Calculated properties

- orthorhombic Cs3TiF8 (cesium titanium fluoride) (Cmcm, no. 63): r2SCAN meta-GGA M_tot per f.u. 1.00 μ_B
- monoclinic TaMnPb2Si2 (tantalum manganese lead silicide) (C2/m, no. 12): WC (remark: another spin order may be lower) total magnetic moment 3.37 μB/formula unit
- monoclinic K2Ni2US4 (potassium nickel uranium sulfide) (C2/m, no. 12): r2SCAN meta-GGA magnetic moment per formula unit 0.00 μB
- Li2MgTeBr2 (Cmc21): r²SCAN+rVV10 magnetic moment per formula unit 0.00 μB
- rhombohedral AgPd8Se15 (silver palladium selenide) (R3, no. 146): r²SCAN+rVV10 magnetic moment 0.00 μB/formula unit
- Ca2CuFeO3Se (P4/nmm): r2SCAN meta-GGA net moment per formula unit 0.00 μB
- orthorhombic Fe2C (iron carbide) (Pnnm, no. 58): DFT-LDA total spin moment 3.21 μB/formula unit
- rhombohedral PbUO4 (lead uranium oxide) (R-3m, no. 166): r2SCAN meta-GGA total magnetic moment 0.00 μB/formula unit
- AgHg2AlTe4 (I-4): r²SCAN+rVV10 net moment per formula unit 0.00 μB
- tetragonal Bi2ClO4Y (P4/mmm, no. 123): HSE06 hybrid DFT net magnetic moment 0.00 μB/formula unit
- pyrite-type AuSb2: optB86b-vdW net magnetic moment 0.00 μB per formula unit
- hexagonal BrEuHS (P6_3mc, no. 186): r²SCAN+rVV10 total spin moment per formula unit 7.0 μB
- GaVS2Se2 (P-4m2): vdW-DF-cx (remark: another spin order may be lower) magnetic moment 0.96 μB/formula unit
- hexagonal CCr3P3V2 (P6_3/mcm, no. 193): DFT (PBE) total magnetic moment 0.00 μB/formula unit
- orthorhombic Ca-Ni-Al compound Ca3Ni3Al (Cmcm, no. 63): r2SCAN meta-GGA net moment per formula unit 0.00 μB
- AgAlTeS (Cc): r²SCANh net moment 0.00 μB/formula unit